Simulation summary

We ran r²SCAN+rVV10 with HSE06 band edges on H vacancy in Cu(C4H4N2)(SCN) (space group P21) (site 2a at 0.38 0.57 0.39, in equilibrium with the phases into which the crystal would decompose) and found that its energy of defect formation with the Fermi level at the gap centre is 2.18 eV.
We ran r²SCAN with HSE06 band edges on interstitial Zn in K2Zn(H2P2O7)2·2H2O (space group P-1) (in the growth that favours it most) (remark: further charges may be stable) and found that its energy of defect formation with the Fermi level at the gap centre is 4.19 eV.
We ran r²SCAN with HSE06 band edges on the hydrogen interstitial (H_i) in Cu2AgPS4 (space group I-42m) (at the chemical potential limit most favorable to the defect) and found that its energy of defect formation with the Fermi level at the gap centre is 1.96 eV.
We ran r²SCAN+rVV10 with HSE06 band edges on a bismuth-on-tellurium antisite defect (BiTe) in ScBiTe3 (space group R3m) (Wyckoff position 3a at (0, 0, 0.39), chemical potentials most favourable to the defect) and found that its energy of defect formation with the Fermi level at the gap centre is -0.39 eV.
When In on Cd's site in wurtzite CdSe (space group P63mc) (in the growth that favours it most) is calculated with r²SCAN+rVV10 with HSE06 band edges (remark: further charges may be stable), the energy of defect formation with the Fermi level at the gap centre is -0.44 eV.
When a strontium vacancy defect (VSr) in TaInSr2O6 (space group C2/m) (at the chemical potential limit most favorable to the defect) is calculated with r²SCAN with HSE06 band edges (remark: further charges may be stable), the energy of defect formation with the Fermi level at the gap centre is 0.20 eV.
We ran r²SCAN with HSE06 band edges on P on S's site in pyrite-type RuS2 (space group Pa-3) (in the growth that favours it most) (remark: further charges may be stable) and found that its energy of defect formation with the Fermi level at the gap centre is 1.12 eV.
We ran r²SCAN with HSE06 band edges on a titanium-on-zirconium antisite defect (TiZr) in TiZr3Sr4O12 (space group P-1) (Wyckoff position 1a at (0, 0, 0), chemical potentials most favourable to the defect) (remark: further charges may be stable) and found that its energy of defect formation with the Fermi level at the gap centre is 0.16 eV.